First-principles data

Ag2NiInF8 (space group P2/m) was studied in r2SCAN+U, where its isochoric heat capacity (50 K) equals 76 J/(mol K), its isochoric heat capacity (100 K) equals 151 J/(mol K), its isochoric heat capacity (200 K) equals 234 J/(mol K), its isochoric heat capacity (298 K) equals 265 J/(mol K), its isochoric heat capacity (600 K) equals 290 J/(mol K) and its isochoric heat capacity (1000 K) equals 296 J/(mol K). Within r2SCAN+U, trigonal CoRhAsO₆ (space group P3̄1c, trigonal) is found to have an isochoric heat capacity (50 K) of 14.4 J/(mol K), an isochoric heat capacity (100 K) of 52.2 J/(mol K), an isochoric heat capacity (200 K) of 120.6 J/(mol K), an isochoric heat capacity (298 K) of 162.0 J/(mol K), an isochoric heat capacity (600 K) of 205.2 J/(mol K) and an isochoric heat capacity (1000 K) of 216.9 J/(mol K). Within r2SCAN, monoclinic Ni₅Ge₃ (space group C2/c, monoclinic) is found to have an isochoric heat capacity (50 K) of 49.6 J/(mol K), an isochoric heat capacity (100 K) of 119.2 J/(mol K), an isochoric heat capacity (200 K) of 171.2 J/(mol K), an isochoric heat capacity (298 K) of 185.6 J/(mol K), an isochoric heat capacity (600 K) of 196.0 J/(mol K) and an isochoric heat capacity (1000 K) of 198.4 J/(mol K). HfIr3 (space group Pm-3m) was studied in r2SCAN, where its isochoric heat capacity (50 K) equals 32.4 J/(mol K), its isochoric heat capacity (100 K) equals 72.0 J/(mol K), its isochoric heat capacity (200 K) equals 91.6 J/(mol K), its isochoric heat capacity (298 K) equals 96.0 J/(mol K), its isochoric heat capacity (600 K) equals 98.8 J/(mol K) and its isochoric heat capacity (1000 K) equals 99.6 J/(mol K).